Calculated properties

Calculations on cesium barium neptunium oxide (CsBa₂NpO₅) (Immm, orthorhombic) with r²SCAN+U yield a total magnetic moment per atom of 0.00 μB per atom. With r2SCAN, we obtain for the Mn-Co-Al compound Mn₂Co₃Al (Cmmm, orthorhombic) a total magnetic moment per atom of 1.35 μB per atom. With r2SCAN, we obtain for niobium vanadium boride (NbVB₄) (P6/mmm, hexagonal) a total magnetic moment per atom of 0.00 μB per atom. Calculations on strontium aluminum uranium sulfide (Sr₂AlUS₆) (P2₁/c, monoclinic) with r2SCAN yield a total magnetic moment per atom of 0.00 μB per atom. With r2SCAN, we obtain for AgNi2S3 (P-3m1) a total magnetic moment per atom of 0.00 μB per atom. With r2SCAN, we obtain for the Ni-Cu-Be-In compound Ni₃Cu₂Be₄In (P4/nmm, tetragonal) a total magnetic moment per atom of 0.00 μB per atom. Calculations on Ce4SiBr6 (Pbam) with r²SCAN+U yield a total magnetic moment per atom of 0.00 μB per atom. With r2SCAN, we obtain for the Ba-Mg-Au compound BaMg₅Au₂ (Immm, orthorhombic) a total magnetic moment per atom of 0.00 μB per atom. Calculations on ordered NiGe₀.₇₅Si₀.₂₅ (P2₁/m, monoclinic) with r2SCAN yield a total magnetic moment per atom of 0.00 μB per atom. With r²SCAN+rVV10, we obtain for zinc gallium hafnium sulfide (ZnGa₂HfS₆) (P1, triclinic) a total magnetic moment per atom of 0.00 μB per atom. With r2SCAN, we obtain for a (10-10) film of CrPdP (about 11 Å thick, with Mo for the outermost Cr) (remark: doubtful) a total magnetic moment per atom of 0.61 μB per atom. Calculations on LiNiPO4 (Cmcm) with r²SCAN+U yield a total magnetic moment per atom of 0.00 μB per atom. Calculations on AuRhGe₂S₆ (P2₁/c, monoclinic) with r²SCAN+rVV10 yield a total magnetic moment per atom of 0.00 μB per atom. With r²SCAN+U, we obtain for KZnFeF6 (Imma) a total magnetic moment per atom of 0.00 μB per atom. With PBEsol, we obtain for the Nb-Fe-Al compound Nb₅Fe₂Al₁₃ (I4/m, tetragonal) a total magnetic moment per atom of 0.00 μB per atom. With r2SCAN, we obtain for Ni2SiAs (Pmn21) a total magnetic moment per atom of 0.00 μB per atom.